## CsBa2BiO5 (Immm, orthorhombic)
r²SCAN shifted to the HSE06 gap results
real part of the refractive index for E ∥ a at 589 nm: 2.04
refractive index at 589 nm for light polarized along b: 2.05
refractive index at 589 nm for light polarized along c: 2.11

## marcasite-type cobalt diantimonide, 121Sb Mössbauer spectrum
r²SCAN results
Sb IS vs. InSb: -0.36 mm/s
Sb Mössbauer quadrupole coupling constant e²qQ: 8.77 mm/s
Vzz at the Sb nucleus: -20.0 ×10²¹ V/m²
asymmetry parameter of the electric field gradient at Sb: 0.33

## CoAg (R-3m), +1.6% biaxial strain in the (0001) plane, other dimensions held
PBEsol+DMFT results
maximum long-time d-shell magnetic moment in the paramagnetic phase: 1.598 μB
maximum equal-time d-shell moment: 1.856 μB

## Sc5MgPd6 (Immm, orthorhombic)
r²SCAN results
ε2^inter(3 eV): 5.2
ε2^inter(5 eV): 13